Simulation summary

Task: estimate the r2SCAN+U result for Ca1 Fe1 La1 O6 Ti1 (Pc) (600 K).
Answer: wavenumber below which vibrational modes carry 50% of the heat current 62 cm^-1 and wavenumber below which vibrational modes carry 90% of the heat current 291 cm^-1

Task: estimate the r2SCAN+rVV10 result for Hg1 Mg1 Se4 Zn2 (I-42m) (300 K).
Answer: wavenumber below which vibrational modes carry 50% of the heat current 29 cm^-1 and wavenumber below which vibrational modes carry 90% of the heat current 101 cm^-1